Within DFT-r2SCAN, orthorhombic LaPdAl (space group Pbcm) is found to have an energy above hull of 38 meV/atom, a cohesive energy of 4.67 eV/atom, a states at Fermi level of 0.74 per eV per atom, an unenhanced Sommerfeld coefficient of 5.25 mJ/(mol K²) and a density of 6.88 g/cm³. Within PBEsol+DMFT, RuS2 (space group P42/mnm) is found to have an electronic heat capacity coefficient γ of 3.033 mJ/(mol K²). trigonal SrSc₂HfO₆ (space group P-3m1) was studied in PET-OMAD-S (machine-learned potential), where its lowest optical phonon at the zone centre (negative if imaginary) equals 61.65 cm⁻¹, its mean linear thermal expansion coefficient at 300 K equals 7.004 10⁻⁶/K, its mean Grüneisen parameter at 300 K equals 1.248, its heat capacity at constant pressure at 300 K equals 199.8 J/(mol K) and its entropy at 298.15 K equals 214.8 J/(mol K). Within PBEsol+DMFT, monoclinic NiBi₂ (space group C2/m) (+2.4% axial strain in the [001] direction) is found to have an electronic heat capacity coefficient γ of 3.726 mJ/(mol K²). Mn2Rh9Zn (space group P4/mmm) was studied in DFT-r2SCAN, where its energy above hull equals 48 meV/atom, its cohesive energy equals 4.93 eV/atom, its states at Fermi level equals 1.04 per eV per atom, its unenhanced Sommerfeld coefficient equals 29.3 mJ/(mol K²) and its density equals 11.14 g/cm³. orthorhombic La₃Ni₂In₇ (space group Cmmm) was studied in DFT-r2SCAN, where its energy above hull equals 21 meV/atom, its cohesive energy equals 3.70 eV/atom, its states at Fermi level equals 0.57 per eV per atom, its unenhanced Sommerfeld coefficient equals 16.2 mJ/(mol K²) and its density equals 7.43 g/cm³. tetragonal NiPtAu₈ (space group P4/m) was studied in PBEsol+DMFT, where its electronic heat capacity coefficient γ equals 19.32 mJ/(mol K²). CrVO4-type GaPO₄ was studied in DFT-PBEsol, where its lowest optical phonon at the zone centre (negative if imaginary) equals 112.5 cm⁻¹, its mean linear thermal expansion coefficient at 300 K equals 9.047 10⁻⁶/K, its mean Grüneisen parameter at 300 K equals 1.115, its heat capacity at constant pressure at 300 K equals 98.76 J/(mol K) and its entropy at 298.15 K equals 87.66 J/(mol K). As measured, GaPO4 (alpha-quartz type, P3121) has a heat capacity of 92.4 J/(mol K) (single crystal, 298 K). As measured, GaPO4 (high cristobalite, cubic, F-43m) has a linear thermal expansion coefficient of 7.17 10⁻⁶/K (above transition at 605 C, high-temperature XRD). As measured, GaPO4 (trigonal, P3121) has a standard entropy of 104 J/(mol K).